Calculated properties

compound, symmetry, method, result
KCN4HO5, Cc, DFT-r2SCAN, "electrons per atom (filled shells, K 3p) 6.0; band centre from the valence band top (filled shells, K 3p) -10.83 eV; electrons per atom (filled shells, C 2p) 1.7; band centre from the valence band top (filled shells, C 2p) -6.23 eV; electrons per atom (filled shells, N 2p) 2.6; band centre from the valence band top (filled shells, N 2p) -5.16 eV"
triclinic C20H16Br2CuN8S2, No. 2, r²SCAN+rVV10, "electrons per atom (filled shells, H 1s) 0.7; band centre from the valence band top (filled shells, H 1s) -5.77 eV; electrons per atom (filled shells, S 3p) 3.8; band centre from the valence band top (filled shells, S 3p) -4.37 eV; electrons per atom (filled shells, Br 4p) 5.6; band centre from the valence band top (filled shells, Br 4p) -1.26 eV"
Ti3TeO8, P1, DFT-r2SCAN, "electrons per atom (filled shells, O 2p) 4.9; band centre from the valence band top (filled shells, O 2p) -2.23 eV"
orthorhombic B4EuO7, No. 31, DFT-r2SCAN, "electrons per atom (filled shells, O 2p) 4.1; band centre from the valence band top (filled shells, O 2p) -7.49 eV"
tetragonal AuMgMn2N, No. 123, DFT-r2SCAN, "electrons per atom (filled shells, Mn 3d) 5.5; band centre from the Fermi level (filled shells, Mn 3d) -3.53 eV; electrons per atom (filled shells, Au 5d) 9.8; band centre from the Fermi level (filled shells, Au 5d) -5.22 eV; electrons per atom (filled shells, N 2p) 4.6; band centre from the Fermi level (filled shells, N 2p) -5.27 eV"
tetragonal Cu2Pd9Sn, No. 123, DFT-r2SCAN, "electrons per atom (filled shells, Sn 5p) 2.4; band centre from the Fermi level (filled shells, Sn 5p) -4.33 eV"
cubic NbRuTaW, No. 216, DFT-r2SCAN, "electrons per atom (filled shells, Ru 4d) 7.2; band centre from the Fermi level (filled shells, Ru 4d) -3.35 eV"
InTi4N3, P63/mmc, DFT-r2SCAN, "electrons per atom (filled shells, N 2p) 4.2; band centre from the Fermi level (filled shells, N 2p) -5.55 eV"
orthorhombic BaCu2Ge3O9·H2O, No. 63, r²SCAN+U, "electrons per atom (filled shells, Ba 5p) 5.9; band centre from the valence band top (filled shells, Ba 5p) -11.48 eV; electrons per atom (filled shells, Cu 3d) 9.2; band centre from the valence band top (filled shells, Cu 3d) -3.46 eV; electrons per atom (filled shells, Ge 4s) 0.6; band centre from the valence band top (filled shells, Ge 4s) -8.42 eV"
tetragonal Ag12CuIn3, No. 123, DFT-r2SCAN, "electrons per atom (filled shells, In 5p) 2.6; band centre from the Fermi level (filled shells, In 5p) -3.38 eV"
triclinic Br2Cs2I4U, No. 2, r²SCAN+U, "electrons per atom (filled shells, Cs 5p) 6.0; band centre from the valence band top (filled shells, Cs 5p) -7.54 eV; electrons per atom (filled shells, U 6d) 2.4; electrons per atom (filled shells, U 5f) 2.8; band centre from the valence band top (filled shells, U 5f) -0.80 eV; electrons per atom (filled shells, I 5p) 5.4"
Sb2AsS4Cl, C2/m, r²SCAN+rVV10, "electrons per atom (filled shells, S 3p) 4.5; band centre from the valence band top (filled shells, S 3p) -2.93 eV; electrons per atom (filled shells, Cl 3p) 5.5; band centre from the valence band top (filled shells, Cl 3p) -2.66 eV"
tetragonal Ag2ScY, No. 123, DFT-r2SCAN, "electrons per atom (filled shells, Y 4d) 2.2; band centre from the Fermi level (filled shells, Y 4d) -1.86 eV; electrons per atom (filled shells, Sc 3d) 1.8; band centre from the Fermi level (filled shells, Sc 3d) -1.73 eV; electrons per atom (filled shells, Ag 4d) 9.7; band centre from the Fermi level (filled shells, Ag 4d) -5.28 eV"
hexagonal InIrMg2, No. 194, DFT-r2SCAN, "electrons per atom (filled shells, Ir 5d) 8.5; band centre from the Fermi level (filled shells, Ir 5d) -2.37 eV; electrons per atom (filled shells, In 5s) 1.4; band centre from the Fermi level (filled shells, In 5s) -6.08 eV; electrons per atom (filled shells, In 5p) 2.7; band centre from the Fermi level (filled shells, In 5p) -3.13 eV"
cubic AlHfNi4, No. 216, DFT-r2SCAN, "electrons per atom (filled shells, Hf 5d) 3.2; band centre from the Fermi level (filled shells, Hf 5d) -3.17 eV; electrons per atom (filled shells, Ni 3d) 8.8; band centre from the Fermi level (filled shells, Ni 3d) -2.25 eV; electrons per atom (filled shells, Al 3p) 2.5; band centre from the Fermi level (filled shells, Al 3p) -4.01 eV"
rhombohedral Cl6RbRe, No. 148, r²SCAN+rVV10, "electrons per atom (filled shells, Rb 4p) 6.0; band centre from the Fermi level (filled shells, Rb 4p) -9.72 eV; electrons per atom (filled shells, Re 5d) 4.8; band centre from the Fermi level (filled shells, Re 5d) -3.86 eV; electrons per atom (filled shells, Cl 3p) 5.4; band centre from the Fermi level (filled shells, Cl 3p) -2.83 eV"
orthorhombic F5Na2Sc, No. 63, DFT-r2SCAN, "electrons per atom (filled shells, Sc 3d) 1.0; band centre from the valence band top (filled shells, Sc 3d) -1.88 eV; electrons per atom (filled shells, F 2p) 5.7; band centre from the valence band top (filled shells, F 2p) -1.10 eV"
orthorhombic Ce2LaLiN4, No. 63, DFT-r2SCAN, "electrons per atom (filled shells, Ce 4f) 0.9; band centre from the valence band top (filled shells, Ce 4f) -0.92 eV; electrons per atom (filled shells, N 2p) 3.9; band centre from the valence band top (filled shells, N 2p) -1.50 eV"
monoclinic Cl9Tl3V2, No. 8, r²SCAN+U+rVV10, "electrons per atom (filled shells, Tl 6s) 2.0; band centre from the valence band top (filled shells, Tl 6s) -3.51 eV; electrons per atom (filled shells, Tl 6p) 0.7; electrons per atom (filled shells, V 3d) 3.4; band centre from the valence band top (filled shells, V 3d) -2.06 eV; electrons per atom (filled shells, Cl 3p) 5.4"
monoclinic Ir2La4Rh, No. 12, DFT-r2SCAN, "electrons per atom (filled shells, La 5d) 2.1; band centre from the Fermi level (filled shells, La 5d) -2.38 eV; electrons per atom (filled shells, La 4f) 0.2; band centre from the Fermi level (filled shells, La 4f) -2.29 eV; electrons per atom (filled shells, Rh 4d) 8.4; band centre from the Fermi level (filled shells, Rh 4d) -2.35 eV"
monoclinic S5Sn2U, No. 15, r²SCAN+rVV10, "electrons per atom (filled shells, S 3p) 4.4; band centre from the valence band top (filled shells, S 3p) -2.76 eV"
trigonal AlCo2Ge2, No. 164, DFT-r2SCAN, "electrons per atom (filled shells, Ge 4p) 2.8; band centre from the Fermi level (filled shells, Ge 4p) -4.50 eV"
monoclinic La2PdRh, No. 12, DFT-r2SCAN, "electrons per atom (filled shells, La 5d) 2.1; band centre from the Fermi level (filled shells, La 5d) -2.26 eV; electrons per atom (filled shells, La 4f) 0.2; band centre from the Fermi level (filled shells, La 4f) -2.10 eV; electrons per atom (filled shells, Rh 4d) 8.4; band centre from the Fermi level (filled shells, Rh 4d) -2.40 eV"
tetragonal F2Fe2ORa2Se2, No. 139, DFT-r2SCAN, "electrons per atom (filled shells, F 2p) 5.8; band centre from the valence band top (filled shells, F 2p) -5.31 eV"
monoclinic CuLa3Rh, No. 14, DFT-r2SCAN, "electrons per atom (filled shells, Cu 3d) 9.7; band centre from the Fermi level (filled shells, Cu 3d) -3.27 eV"
Ni8ZnGe2, Immm, DFT-r2SCAN, "electrons per atom (filled shells, Ni 3d) 8.9; band centre from the Fermi level (filled shells, Ni 3d) -1.79 eV; electrons per atom (filled shells, Zn 3d) 10; band centre from the Fermi level (filled shells, Zn 3d) -7.22 eV; electrons per atom (filled shells, Ge 4s) 1.5; band centre from the Fermi level (filled shells, Ge 4s) -9.98 eV"
orthorhombic Cu3O7Sr2Y, No. 47, DFT-r2SCAN, "electrons per atom (filled shells, Y 4d) 1.2; band centre from the Fermi level (filled shells, Y 4d) -3.96 eV; electrons per atom (filled shells, Cu 3d) 9.2; band centre from the Fermi level (filled shells, Cu 3d) -2.94 eV; electrons per atom (filled shells, O 2p) 5.1; band centre from the Fermi level (filled shells, O 2p) -3.12 eV"
rhombohedral ordered Ba0.5Sr0.5Br2, No. 166, r²SCAN+rVV10, "electrons per atom (filled shells, Ba 5p) 6.0; band centre from the valence band top (filled shells, Ba 5p) -11.27 eV; electrons per atom (filled shells, Br 4p) 5.8; band centre from the valence band top (filled shells, Br 4p) -1.32 eV"
orthorhombic Br4ITl3, No. 59, r²SCAN+rVV10, "electrons per atom (filled shells, Tl 6s) 2.0; band centre from the valence band top (filled shells, Tl 6s) -3.88 eV; electrons per atom (filled shells, Tl 6p) 0.8; electrons per atom (filled shells, I 5p) 4.8; band centre from the valence band top (filled shells, I 5p) -2.36 eV; electrons per atom (filled shells, Br 4p) 5.3"
orthorhombic B4Ru3Sc, No. 63, DFT-r2SCAN, "electrons per atom (filled shells, Sc 3d) 1.8; band centre from the Fermi level (filled shells, Sc 3d) -2.72 eV; electrons per atom (filled shells, Ru 4d) 7.1; band centre from the Fermi level (filled shells, Ru 4d) -3.47 eV; electrons per atom (filled shells, B 2p) 2.4; band centre from the Fermi level (filled shells, B 2p) -4.47 eV"
cubic F6Fr2KLa, No. 225, DFT-r2SCAN, "electrons per atom (filled shells, K 3p) 6.0; band centre from the valence band top (filled shells, K 3p) -8.85 eV; electrons per atom (filled shells, La 5d) 1.0; band centre from the valence band top (filled shells, La 5d) -1.30 eV; electrons per atom (filled shells, La 4f) 0.2; band centre from the valence band top (filled shells, La 4f) -0.48 eV"
TiVF6, R-3, r²SCAN+U, "electrons per atom (filled shells, Ti 3d) 1.7; band centre from the valence band top (filled shells, Ti 3d) -6.75 eV; electrons per atom (filled shells, V 3d) 3.2; band centre from the valence band top (filled shells, V 3d) -1.08 eV; electrons per atom (filled shells, F 2p) 5.6; band centre from the valence band top (filled shells, F 2p) -6.23 eV"